First-principles data

Crystal & Symmetry & Theory & Result \\
\hline
Fe8O9 & P-3 & r2SCAN+U & unit-cell volume 175.8 Å³; number of formula units Z 1 \\
Cu4Zn2SnGeSe8 & No. 5 & PBEsol+D3(BJ) & cell volume (32 atoms) 705.1 Å³; volume per atom 22.03 Å³ \\
Nb3Zn3C & No. 227 & DFT-r2SCAN & conventional cell volume (112 atoms) 1609 Å³; volume per atom 14.37 Å³ \\
SrMgGe & No. 62 & N12 & cell volume V 299.0 Å³; number of atoms in the cell 12 \\
CrSnO2 & No. 194 & HISS & unit-cell volume (Z = 2) 104.4 Å³ \\
dry ice (carbon dioxide) & - & r2SCAN+rVV10 & cell volume (12 atoms) 157.7 Å³; volume per atom 13.14 Å³ \\
Ti3RhZn2 & No. 99 & HSE03 & conventional cell volume 91.80 Å³; number of atoms in the cell 6 \\
CsW2O6 & No. 141 & r2SCAN+U & unit cell volume (36 atoms) 552.6 Å³ \\